Ca4Pd5P5 (Cmcm) / DFT (PBEsol) / dimensionless electron–phonon coupling (EPC) strength λ 0.39 / Σλ_ν/λ for the three lowest phonon branches (ν = 1–3) 7 % / superconducting T_c 0.24 K / anisotropic superconducting transition temperature 0.23 K / Tc (McMillan) 0.27 K / Allen–Dynes T_c 0.28 K
Be5Fe (No. 216), +3% [001] uniaxial strain / DFT (PBEsol) / energy relative to the unstrained structure 5.643 meV per atom / stress along the uniaxial loading direction (positive for tension) 7.518 GPa
monoclinic HfO2 (P21/c), N on O's site next to Ti on Hf's site / hybrid DFT (HSE06) (remark: the host may rearrange around N_O–Ti_Hf(+5); shallow levels aren't counted) / most positive stable charge state 5 e
LaRhIrGe2 (No. 119) / DFT (r2SCAN) / interband contribution to ε_2 at 0.5 eV 29 / interband contribution to ε_2 at 0.75 eV 26 / interband contribution to ε_2 at 1 eV 25 / interband contribution to ε_2 at 1.25 eV 20 / interband contribution to ε_2 at 1.5 eV 16 / interband contribution to ε_2 at 2 eV 16
Li4YbN2 (I41/amd) / DFT (r2SCAN) / ΔH_f -0.6 eV per atom
Mg2Sn2As3P (No. 5) / phonons at Γ and the response to a field (r2SCAN) / ε_s (AMSET input) 11.7 / effective polar phonon energy 34 meV
LiSbBr4 (P2/m) / hybrid DFT (HSE06) / computed band gap 2.4 eV
Li2VF4 (No. 74) / r2SCAN+U / ΔH_f -3.1 eV per atom
Y4AlSbS9 (No. 41) / DFT (r2SCAN) / avg. Bader vol. (Y) 14.6 Å3 / avg. Bader vol. (Al) 5.2 Å3 / avg. Bader vol. (Sb) 21.8 Å3 / avg. Bader vol. (S) 27.3 Å3
VPd14Sn (No. 123) / DFT (r2SCAN) / volume magnetization μ_0M 0.050 T / spin polarization at the Fermi level 25 %
Li2CdSiSe4 (No. 121) / PET-OMAD-S (machine-learned potential) / isotropic shear modulus μ (Hill approximation) 14.84 GPa / Hill-averaged Young's modulus 39.26 GPa / elastic stiffness coefficient c11 55.38 GPa / elastic stiffness coefficient c12 35.60 GPa / elastic stiffness coefficient c13 27.24 GPa / elastic stiffness coefficient c33 45.26 GPa
BaMnFe3ScO8 (No. 143) / r2SCAN+U / shear modulus 51 GPa / modulus of elasticity in tension 136 GPa